* Ti2Rh4Zn3 (space group P-3m1): r2SCAN volume of the unit cell (Z = 1) 125.2 Å³
* CSi7 (space group R3m): PET-MAD-S 1.6 (machine-learned potential) volume of the unit cell (hexagonal axes, Z = 3) 422.2 Å³
* Rb3Ac(AsO4)2 (space group P-3m1): r2SCAN volume of the unit cell 266.1 Å³, number of atoms in the cell 14
* CaCdBr4 (space group C2/m): PBEsol+D3 volume of the unit cell 335.2 Å³, number of atoms in the cell 12
* CaPtFeSi2 (space group I-4m2): optPBE-vdW volume of the unit cell (Z = 2) 164.9 Å³
* Mg2Al2S2Se3 (space group P-3m1): rVV10 volume of the unit cell 204.1 Å³, number of atoms in the cell 9
* Mg3CdZn2O6 (space group Pm): SevenNet-0 (machine-learned potential) volume of the unit cell 156.8 Å³, number of atoms in the cell 12
* GdNi (space group Cmcm): r2SCAN volume of the unit cell (8 atoms) 163.9 Å³
* C6H4F8N2O6 (space group P-1): PET-OMat-S+D3(BJ) (machine-learned potential) volume of the unit cell (Z = 1) 295.4 Å³, volume per atom 11.36 Å³
* potassium fluorohafnate (K2HfF6) (space group C2/c): PET-OMAD-S (machine-learned potential) volume of the unit cell 511.2 Å³, number of atoms in the cell 36
* beta-antimony(III,V) oxide: r2SCAN volume of the unit cell (24 atoms) 309.1 Å³
* CuMn7O12 (space group P1): r2SCAN volume of the unit cell (Z = 1) 198.0 Å³
* SrLa2Bi2Mg3O12 (space group P1): r2SCANh volume of the unit cell (20 atoms) 258.4 Å³, volume per atom 12.92 Å³
* TaWMoSi6 (space group I4mm): PET-MAD-S 1.6 (machine-learned potential) volume of the unit cell 244.9 Å³, number of formula units Z 2
* Cu2Sb-type manganese aluminum germanide: LDA volume of the unit cell (Z = 2) 83.52 Å³
* ordered Hf0.5Zr0.5 (space group Pm-3m): r2SCAN volume of the unit cell (2 atoms) 44.95 Å³, volume per atom 22.47 Å³
* Cd2HgTe3 (space group Cmc21): r2SCAN+rVV10 volume of the unit cell (Z = 4) 832.2 Å³, volume per atom 34.67 Å³
* Na2ScSbSe2S2 (space group P2/m): PET-MAD-S 1.6 (machine-learned potential) volume of the unit cell (Z = 1) 184.9 Å³
* antimony tritelluride (Sb2Te3) (space group R-3m): optB88-vdW volume of the unit cell (hexagonal axes, 15 atoms) 515.1 Å³, volume per atom 34.34 Å³
* NaTl2FeF6 (space group Fm-3m): r2SCAN+U volume of the unit cell (Z = 4) 605.2 Å³
* RaAg2MnV2O8 (space group P-3): r2SCAN+U volume of the unit cell (14 atoms) 199.1 Å³, volume per atom 14.22 Å³
* Hf4Si3Ge (space group P2/m): PBEsol volume of the unit cell 139.8 Å³, number of formula units Z 1
* Ta3AgAu (space group Cm): r2SCAN+D3(BJ)-ATM volume of the unit cell 521.8 Å³, number of atoms in the cell 30
* HfZrO (space group P2/m): r2SCAN volume of the unit cell (Z = 2) 93.69 Å³